* ordered W0.5Mo0.5Pd2 (space group P4/mmm, tetragonal), sheared by +3% between the [001] and [110] axes: MACE-MPA-0 (machine-learned potential) energy relative to the unstrained cell 4.497 meV/atom, shear stress 3.129 GPa
* Ca2PbBiO6 (space group R3, rhombohedral), (10-10) biaxial strain, ε∥ = -1.5%, ε⊥ = 0: MACE-MPA-0 (machine-learned potential) energy relative to the unstrained cell 4.891 meV/atom, mean in-plane stress, positive in tension -3.623 GPa
* Mo15Sn2Se19 (space group R-3c, rhombohedral), -3% equibiaxial strain in (0001): GFN1-xTB (tight binding) energy relative to the unstrained cell 9.289 meV/atom, mean in-plane stress, positive in tension -2.317 GPa
* MgPbSnTe3 (space group P3m1, trigonal), under uniaxial strain of +3% in the [0001] direction, other dimensions fixed: LDA energy relative to the unstrained cell 5.721 meV/atom, uniaxial stress, positive in tension 2.213 GPa
* Na2TlNbO4 (space group I-42m), -1% biaxial strain in the (001) plane: r2SCAN+D3(BJ) energy relative to the unstrained cell 0.797 meV/atom, mean in-plane stress, positive in tension -0.773 GPa
* ScAl2Ga2N5 (space group I-4m2), +1% biaxial strain in the (001) plane, other dimensions held: MACE-MPA-0+D3(BJ) (machine-learned potential) energy relative to the unstrained cell 2.714 meV/atom, mean in-plane stress, positive in tension 3.673 GPa
* BaSb2Al2O7 (space group R32, rhombohedral), +2.4% [11-20] uniaxial strain: PET-OMat-S (machine-learned potential) energy relative to the unstrained cell 2.909 meV/atom, uniaxial stress, positive in tension 2.192 GPa
* K2YBiS4 (space group P2/m, monoclinic), +2.25% [100] uniaxial strain: LDA energy relative to the unstrained cell 2.994 meV/atom, uniaxial stress, positive in tension 1.716 GPa
* Pt6AgAu (space group P4/mmm), +1.5% biaxial strain in the (001) plane: r²SCAN (remark: doubtful) energy relative to the unstrained cell 4.043 meV/atom
* Sn3O4 (space group P21/c), +2.4% biaxial strain in the (100) plane: r2SCAN+rVV10 energy relative to the unstrained cell 9.526 meV/atom, mean in-plane stress, positive in tension 3.773 GPa
* Cs2MgI2Cl2 (space group I4/mmm), -2.25% uniaxial strain along [100]: LDA energy relative to the unstrained cell 1.591 meV/atom, uniaxial stress, positive in tension -0.679 GPa
* Cs2SeI4 (space group I4/mmm, tetragonal), -1.5% equibiaxial strain in (001): TM energy relative to the unstrained cell 1.144 meV/atom, mean in-plane stress, positive in tension -0.238 GPa
* PbSnSe2 (space group P4/mmm), +1.6% biaxial strain in the (001) plane, other dimensions held: PET-OMAD-S (machine-learned potential) energy relative to the unstrained cell 5.547 meV/atom, mean in-plane stress, positive in tension 1.964 GPa
* Zr2CrMnCo2 (space group Cmcm), +3% biaxial strain in the (100) plane: SevenNet-l3i5 (machine-learned potential) energy relative to the unstrained cell 20.03 meV/atom, mean in-plane stress, positive in tension 7.011 GPa
* AgCd2AlTe4 (space group I-42m, tetragonal), -1.5% equibiaxial strain in (001): TM energy relative to the unstrained cell 1.815 meV/atom, mean in-plane stress, positive in tension -0.571 GPa
* TaIrSi (space group F-43m, cubic), (001) biaxial strain, ε∥ = -2.25%, ε⊥ = 0: PBEsol energy relative to the unstrained cell 29.05 meV/atom, mean in-plane stress, positive in tension -12.61 GPa